First-principles data

crystal & symmetry & system & method & remark & result \\
\hline
monoclinic hafnium(IV) oxide & - & lutetium–lutetium defect pair (LuHf–LuHf) & HSE06 & the host may rearrange around Lu_Hf–Lu_Hf(+1); a lower state of Lu_Hf–Lu_Hf(+1) may be missing; the host may rearrange around Lu_Hf–Lu_Hf(0) & donor level (+1/0) above Ev 0.45 eV; donor level (+1/0) below Ec 5.24 eV \\
BiZn2VO6 & P-1, triclinic & aluminum substituting for zinc (Al_Zn), atomic position 2i: 0.28, 0.91, 0.59 & r2SCAN with HSE06 band edges & further charges may be stable & donor level (+1/0) above Ev 3.14 eV; donor level (+1/0) below Ec 0.91 eV \\
BiSiTe3 & P-31m, trigonal & interstitial hydrogen atom (H_i) & DD-RSH-CAM & - & transition level (+1/-1) above Ev 0.40 eV; transition level (+1/-1) below Ec 0.74 eV \\
Ba13Sn8Si6As22 & I-42m, tetragonal & indium substituting for tin (InSn) & r2SCAN+rVV10 with HSE06 band edges & further charges may be stable & acceptor level (0/-1) above Ev 0.44 eV; acceptor level (0/-1) below Ec 0.74 eV \\
ZnBe2Se3 & Cc, monoclinic & gadolinium substituting for zinc (GdZn) & HSE06 & further charges may be stable; 4f levels left out & transition level (+1/-1) above Ev 2.97 eV; transition level (+1/-1) below Ec 0.56 eV \\
Rb2Mg5As4 & Cmcm, orthorhombic & oxygen substituting for arsenic (OAs), Wyck. 8f, x/a = 0, y/b = 0.27, z/c = 0.1 & HSE06 & - & donor level (+1/0) above Ev 1.52 eV; donor level (+1/0) below Ec 0.58 eV; acceptor level (0/-1) above Ev 1.97 eV; acceptor level (0/-1) below Ec 0.13 eV \\
half-Heusler HfCoSb & - & tin substituting for antimony (SnSb) & r2SCAN with HSE06 band edges & - & acceptor level (0/-1) above Ev 0.03 eV; acceptor level (0/-1) below Ec 1.45 eV \\
Cu2BeSiSe4 & I-42m, tetragonal & aluminum substituting for silicon (AlSi) & r2SCAN with HSE06 band edges & - & acceptor level (0/-1) above Ev 0.08 eV; acceptor level (0/-1) below Ec 1.62 eV \\
sinoite (disilicon dinitride oxide) & - & nickel substituting for silicon (NiSi) & r2SCAN with HSE06 band edges & further charges may be stable & donor level (+1/0) above Ev 0.64 eV; donor level (+1/0) below Ec 5.96 eV; acceptor level (0/-1) above Ev 1.54 eV; acceptor level (0/-1) below Ec 5.06 eV; double acceptor level (-1/-2) above Ev 3.77 eV; double acceptor level (-1/-2) below Ec 2.84 eV \\
NaI3O8 & P-4, tetragonal & nitrogen substituting for oxygen (NO), site multiplicity 4, Wyckoff letter h, frac. coords 0.09 0.73 0.14 & r2SCAN with HSE06 band edges & further charges may be stable & triple donor level (+3/+2) above Ev 1.68 eV; triple donor level (+3/+2) below Ec 2.97 eV; transition level (+2/-1) above Ev 1.95 eV; transition level (+2/-1) below Ec 2.70 eV \\
Sr2GaSbO6 & I4/m & Si on Ga's site & r2SCAN with HSE06 band edges & - & donor level (+1/0) above Ev 3.22 eV; donor level (+1/0) below Ec 0.01 eV \\
MgGa2GeN4 & I-42m & Ge vacancy & HSE06 & further charges may be stable & donor level (+1/0) above Ev 2.06 eV; donor level (+1/0) below Ec 1.37 eV; acceptor level (0/-1) above Ev 2.58 eV; acceptor level (0/-1) below Ec 0.85 eV; double acceptor level (-1/-2) above Ev 2.92 eV; double acceptor level (-1/-2) below Ec 0.51 eV \\